{"compound": "cubic BaSnO3(110) with a cubic V3Sn(110) overlayer", "method": "r2SCAN+rVV10", "minimum atom–atom distance between film and substrate [angstrom]": 1.87, "interfacial dipole [eV]": -0.0788}
{"compound": "rhombohedral ZnAgF3", "space_group": "No. 167", "system": "free carriers (electrons)", "method": "r2SCAN with spin–orbit coupling", "(S²σ/τ)_max at room temperature [×10¹⁰ W/(m K² s)]": 2.7, "(S²σ/τ)_max at T = 600 K [×10¹⁰ W/(m K² s)]": 7.7, "(S²σ/τ)_max at T = 900 K [×10¹⁰ W/(m K² s)]": 14}
{"compound": "cubic Tl2B12H12 (thallium dodecahydro-closo-dodecaborate)", "space_group": "No. 202", "method": "DFT-HSE06", "computed direct gap E_g^dir [eV]": 5.75, "computed fundamental gap including spin–orbit effects [eV]": 4.70, "computed E_g^dir (with SOC) [eV]": 5.09}
{"compound": "(100)-oriented monoclinic Ti4CN surface", "space_group": "No. 14", "method": "DFT-r2SCAN", "surface formation energy [J/m²]": 2.81}
{"compound": "GdCr2SbO6", "space_group": "Pc", "method": "DFT-r2SCAN", "maximum local moment m_max [μ_B]": 6.87, "saturation magnetisation μ_0M_s [T]": 0.72, "energetic preference for ferromagnetism over the lowest-lying alternative ordering [meV per magnetic atom]": -33}
{"compound": "Na4Tb3BiS8", "space_group": "R-3m", "method": "DFT-r2SCAN", "ΔE_f [eV atom⁻¹]": -1.83}
{"compound": "monoclinic K2Ni(C4O2S2)2·2H2O", "space_group": "No. 14", "method": "r2SCAN+rVV10", "m*_h (8° off [101]) [m_e]": 2.2, "m*_h (26° off [10−1]) [m_e]": 10, "hole effective mass along b [m_e]": 11}
{"compound": "RuSb/GaAs(001) interface", "method": "DFT-r2SCAN", "energy per unit interface area [J/m²]": 0.86}
{"compound": "Sc1.958Al0.042O3", "space_group": "No. 206", "system": "statistically disordered mixed crystal", "method": "DFT-HSE06", "computed bandgap energy [eV]": 5.70}
{"compound": "monoclinic SnGaIrCa", "space_group": "No. 12", "method": "DFT-r2SCAN", "real relative permittivity (n² − k²) at 633 nm": -3.4, "imaginary dielectric function ε_2(633 nm)": 15}
{"compound": "(001)-oriented monoclinic Al6Ag5 surface", "space_group": "No. 12", "system": "13.3 Å film", "method": "EAM (force field)", "surface formation energy [J/m²]": 1.14}
{"compound": "hexagonal GaZnV4N2", "space_group": "No. 187", "method": "DFT-r2SCAN", "Ga NQCC (absolute value) [MHz]": 55.4, "highest ν_NQR(Ga) [MHz]": 27.7, "electric field gradient (EFG) V_zz at nitrogen nuclei [×10²¹ V/m²]": 0.29, "asymmetry parameter η of the N EFG tensor": 0.50, "N NQCC (absolute value) [MHz]": 0.142, "highest ν_NQR(N) [MHz]": 0.124}
{"compound": "trigonal PdHfTe4", "space_group": "No. 164", "method": "rSCAN", "average DOS within approximately ±0.2 eV of the Fermi level [states/eV per atom]": 0.278}
{"compound": "(301)-oriented rutile chromium(IV) oxide surface", "space_group": "No. 136", "system": "outermost layer O, subsurface Cr", "method": "DFT-r2SCAN", "mean of the two principal surface stresses (tension positive) [N/m]": -2.4}
{"compound": "trigonal AlY2F9", "space_group": "No. 164", "method": "DFT-r2SCAN", "highest polar LO phonon frequency [cm^-1]": 694}
{"compound": "monoclinic MgMnO5P", "space_group": "No. 9", "method": "r2SCAN+U", "average phonon frequency of the Mg atoms [cm^-1]": 291, "average phonon frequency of the Mn atoms [cm^-1]": 279, "average phonon frequency of the P atoms [cm^-1]": 642, "average phonon frequency of the O atoms [cm^-1]": 503}
{"compound": "monoclinic CaWP2O8", "space_group": "No. 12", "method": "r2SCAN+U", "electric field gradient (EFG) V_zz at phosphorus nuclei [×10²¹ V/m²]": -3.33, "asymmetry parameter η of the P EFG tensor": 0.28}
{"compound": "monoclinic MoAcBa2O6", "space_group": "No. 14", "method": "r2SCAN+U", "effective DOS N_v (T = 300 K) [cm⁻³]": 2.2e+20, "separation of the two highest valence bands in the VBM spin channel [eV]": 0.00, "depth of the opposite-spin valence-band top below the VBM [eV]": 1.65}
{"compound": "orthorhombic V5Ge", "space_group": "No. 65", "method": "DFT-r2SCAN", "lowest optical phonon frequency at Γ (imaginary shown as negative) [cm^-1]": 130.3}
{"compound": "orthorhombic Ga2YCa", "space_group": "No. 38", "method": "DFT-r2SCAN", "partial DOS of Ca 3d states at E_F per eV and Ca atom": 0.27, "partial DOS of Y 4d states at E_F per eV and Y atom": 0.56, "partial DOS of Ga 4s states at E_F per eV and Ga atom": 0.010, "partial DOS of Ga 4p states at E_F per eV and Ga atom": 0.38}
{"compound": "ZnGeO3", "space_group": "Pca21", "method": "DFT-r2SCAN", "ΔE_f [eV atom⁻¹]": -1.68}
{"compound": "Y3RhPd", "space_group": "P-1", "method": "DFT-r2SCAN", "modulus of elasticity in shear [GPa]": 23.2, "Young's modulus E [GPa]": 63.5, "Poisson ratio": 0.37, "ρ [g/cm³]": 6.57, "bulk modulus B [GPa]": 79.8, "A_U": 0.91}
{"compound": "Y2O3", "system": "(001) film, about 13 Å thick, with Lu for the outermost Y", "method": "DFT-HSE06", "ionization potential (IP) [eV]": 5.45}
{"compound": "cubic Pd3K4CsF12", "space_group": "No. 204", "method": "DFT-r2SCAN", "number of electrons in occupied 2p states per F atom": 5.7, "barycentre of the filled part of the F 2p band referenced to the Fermi energy [eV]": -3.43}